Simulation summary

At the DFT (r2SCAN) level, BaO8P2Si(11-2) in C2/m (O termination above O and 2 O, from the bulk band edges) shows a surface electron affinity χ of 1.80 eV.